Calculated properties

r²SCAN+U gives SrBiMn2O6 (space group I4mm, tetragonal) an energy above hull of 18 meV/atom, a states at Fermi level of 0.10 per eV per atom, an unenhanced Sommerfeld coefficient of 2.3 mJ/(mol K²), a density of 7.13 g/cm³ and a formation energy with spin-orbit coupling of -2.065 eV/atom. DFT-r2SCAN gives Hf3Zr2Sn (space group Cmmm, orthorhombic) an energy above hull of 91 meV/atom, a cohesive energy of 5.81 eV/atom, a states at Fermi level of 0.66 per eV per atom, an unenhanced Sommerfeld coefficient of 9.36 mJ/(mol K²), a density of 10.4 g/cm³ and a formation energy with spin-orbit coupling of -0.195 eV/atom. DFT-r2SCAN gives PaN (space group Fm-3m) an energy above hull of 0.0 meV/atom, a cohesive energy of 7.37 eV/atom, a states at Fermi level of 0.55 per eV per atom, an unenhanced Sommerfeld coefficient of 2.60 mJ/(mol K²), a density of 13.46 g/cm³ and a formation energy with spin-orbit coupling of -1.805 eV/atom. r²SCAN+U predicts that CoMnRuO6 (space group P42nm, tetragonal) has an energy above hull of 25 meV/atom, a states at Fermi level of 0.13 per eV per atom, an unenhanced Sommerfeld coefficient of 2.79 mJ/(mol K²) and a density of 6.06 g/cm³. DFT-r2SCAN predicts that Y3PdSi3 (space group C2/m, monoclinic) has an energy above hull of 0.0 meV/atom, a cohesive energy of 5.32 eV/atom, a states at Fermi level of 0.45 per eV per atom, an unenhanced Sommerfeld coefficient of 7.49 mJ/(mol K²) and a density of 5.30 g/cm³. DFT-r2SCAN gives Y6SeS5 (space group C2/m, monoclinic) an energy above hull of 8 meV/atom, a cohesive energy of 5.72 eV/atom, a states at Fermi level of 0.39 per eV per atom, an unenhanced Sommerfeld coefficient of 11.0 mJ/(mol K²) and a density of 4.95 g/cm³. DFT-r2SCAN gives CaRhCuGe2 (space group I-4m2) an energy above hull of 74 meV/atom, a cohesive energy of 4.40 eV/atom, a states at Fermi level of 0.53 per eV per atom, an unenhanced Sommerfeld coefficient of 6.25 mJ/(mol K²) and a density of 6.62 g/cm³. DFT-r2SCAN predicts that SrAl2Si2O8 (space group P-3c1, trigonal) has a vibrational entropy (50 K) of 13 J/(mol K), a vibrational entropy (100 K) of 49 J/(mol K), a vibrational entropy (200 K) of 131 J/(mol K), a vibrational entropy (298 K) of 205 J/(mol K), a vibrational entropy (600 K) of 378 J/(mol K) and a vibrational entropy (1000 K) of 529 J/(mol K). PBEsol+DMFT gives VNi2 (space group I4/mmm) an electronic heat capacity coefficient γ of 7.158 mJ/(mol K²). DFT-r2SCAN predicts that YScZr2 (space group Amm2) has an energy above hull of 60 meV/atom, a cohesive energy of 4.83 eV/atom, a states at Fermi level of 0.93 per eV per atom, an unenhanced Sommerfeld coefficient of 8.76 mJ/(mol K²) and a density of 5.09 g/cm³. DFT-r2SCAN gives B2 CoGa (space group Pm-3m) (at 3 GPa) a mean linear thermal expansion coefficient at 300 K of 10.49 10⁻⁶/K, a mean Grüneisen parameter at 300 K of 1.988, a heat capacity at constant pressure at 300 K of 47.44 J/(mol K) and an entropy at 298.15 K of 55.62 J/(mol K). PET-OMat, harmonic, at constant volume, on a structure that the potential relaxed and DFT didn't gives La8Rh13C6 (space group P1) a harmonic heat capacity at 298 K by a learned potential of 602 J/(mol K). r²SCAN+rVV10 predicts that La6Ir2Se3S (space group C2/m) has an energy above hull of 5 meV/atom, a cohesive energy of 6.11 eV/atom, a states at Fermi level of 0.57 per eV per atom, an unenhanced Sommerfeld coefficient of 16.0 mJ/(mol K²), a density of 7.46 g/cm³ and a formation energy with spin-orbit coupling of -1.789 eV/atom. DFT-r2SCAN gives NdMn2Ge2 (space group I4/mmm, tetragonal) an energy above hull of 0.0 meV/atom, a states at Fermi level of 0.45 per eV per atom, an unenhanced Sommerfeld coefficient of 5.30 mJ/(mol K²), a density of 6.98 g/cm³ and a net moment without 4f moments of 0.00 μB per formula unit. DFT-r2SCAN gives CaAgP (space group P-62m, hexagonal) an energy above hull of 0.0 meV/atom, a cohesive energy of 3.66 eV/atom, a states at Fermi level of 0.002 per eV per atom, an unenhanced Sommerfeld coefficient of 0.018 mJ/(mol K²) and a density of 4.98 g/cm³. PBEsol+DMFT predicts that the RhPd4Ni4 (110) surface (space group I4/mmm, tetragonal) (5.6 Å film) has an electronic heat capacity coefficient γ of 104.49 mJ/(mol K²). r²SCAN, quasi-harmonic to first order, at constant pressure, with the electrons' part, if any predicts that Ba2TaN3 (space group C2/c, monoclinic) has a heat capacity at constant pressure at 300 K by r2SCAN of 125.4 J/(mol K). a learned potential, harmonic, at constant volume, without any electrons' part, on a structure that the potential relaxed and DFT didn't gives Ba3Ge2P4 (space group P21/c, monoclinic) a harmonic heat capacity at 298 K by a learned potential of 208.8 J/(mol K). DFT-r2SCAN gives Y3IrAg2 (space group Cmmm, orthorhombic) an energy above hull of 10 meV/atom, a cohesive energy of 4.74 eV/atom, a states at Fermi level of 0.62 per eV per atom, an unenhanced Sommerfeld coefficient of 8.82 mJ/(mol K²), a density of 8.33 g/cm³ and a formation energy with spin-orbit coupling of -0.532 eV/atom. DFT-r2SCAN predicts that Y3RhIn5 (space group P-62m, hexagonal) has an energy above hull of 0.0 meV/atom, a cohesive energy of 4.03 eV/atom, a states at Fermi level of 0.32 per eV per atom, an unenhanced Sommerfeld coefficient of 6.75 mJ/(mol K²) and a density of 7.27 g/cm³. DFT-r2SCAN predicts that Hf2TiNiPd3As4 (space group Pm) has an energy above hull of 13 meV/atom, a cohesive energy of 4.97 eV/atom, a states at Fermi level of 0.09 per eV per atom, an unenhanced Sommerfeld coefficient of 2.3 mJ/(mol K²), a density of 9.62 g/cm³ and a formation energy with spin-orbit coupling of -0.804 eV/atom. DFT-r2SCAN predicts that Sr2CaS3 (space group P-3m1, trigonal) has a lowest optical phonon at the zone centre (negative if imaginary) of 92.33 cm⁻¹, a mean linear thermal expansion coefficient at 300 K of 12.87 10⁻⁶/K, a thermal expansion coefficient across the c axis at 300 K of 12.94 10⁻⁶/K, a thermal expansion coefficient along the c axis at 300 K of 12.73 10⁻⁶/K, a mean Grüneisen parameter at 300 K of 1.426 and a heat capacity at constant pressure at 300 K of 142.92 J/(mol K). r²SCAN+rVV10 predicts that amorphous Ge6Te59Se35 (remark: a learned potential made the glass) has a vibrational entropy at 300 K of 5.82 k_B per atom and a zero-point energy of 19.7 meV/atom. PBEsol+DMFT predicts that the TaNb2O6 (001) surface (space group P42/mnm, tetragonal) (8.7 Å film) has an electronic heat capacity coefficient γ of 12.618 mJ/(mol K²). PBEsol+DMFT gives ZrPtNi4 (space group F-43m, cubic) (at 2.5 GPa) an electronic heat capacity coefficient γ of 22.674 mJ/(mol K²). PBEsol+DMFT gives CrIrTe (space group Cmcm, orthorhombic) (at 6 GPa) an electronic heat capacity coefficient γ of 3.471 mJ/(mol K²). harmonic phonons (r²SCAN+U, with PBEsol+U's Born charges) predicts that Fe5(PO4)4 (space group P-1, triclinic) has a ratio of the lowest phonon gap's upper edge to its lower (1 if there is no gap) by r2SCAN+U of 1.04, a zero-point energy by r2SCAN+U of 87.4 meV per atom, a vibrational entropy at 298 K by r2SCAN+U of 425 J/(mol K) and a harmonic heat capacity at 298 K by r2SCAN+U of 418 J/(mol K). DFT-PBEsol gives HfSi (space group Cmcm, orthorhombic) a lowest optical phonon at the zone centre (negative if imaginary) of 118.4 cm⁻¹, a mean linear thermal expansion coefficient at 300 K of 7.276 10⁻⁶/K, a mean Grüneisen parameter at 300 K of 1.600, a heat capacity at constant pressure at 300 K of 44.82 J/(mol K) and an entropy at 298.15 K of 54.28 J/(mol K). DFT-r2SCAN predicts that SrCaSn6 (space group R-3m) has an energy above hull of 73 meV/atom, a cohesive energy of 3.29 eV/atom, a states at Fermi level of 0.41 per eV per atom, an unenhanced Sommerfeld coefficient of 7.68 mJ/(mol K²), a density of 6.08 g/cm³ and a formation energy with spin-orbit coupling of -0.359 eV/atom. DFT-r2SCAN gives Au3Sn4As (space group Cmmm, orthorhombic) an energy above hull of 35 meV/atom, a cohesive energy of 3.35 eV/atom, a states at Fermi level of 0.41 per eV per atom, an unenhanced Sommerfeld coefficient of 7.76 mJ/(mol K²), a density of 10.23 g/cm³ and a formation energy with spin-orbit coupling of -0.078 eV/atom. r²SCAN+U gives CoPdO4 (space group P21/c) an energy above hull of 99 meV/atom, a states at Fermi level of 0.49 per eV per atom, an unenhanced Sommerfeld coefficient of 6.84 mJ/(mol K²) and a density of 6.71 g/cm³. DFT-r2SCAN gives Cr4SnSe8 (space group F-43m, cubic) a vibrational entropy (50 K) of 46 J/(mol K), a vibrational entropy (100 K) of 147 J/(mol K), a vibrational entropy (200 K) of 320 J/(mol K), a vibrational entropy (298 K) of 437 J/(mol K), a vibrational entropy (600 K) of 656 J/(mol K) and a vibrational entropy (1000 K) of 820 J/(mol K).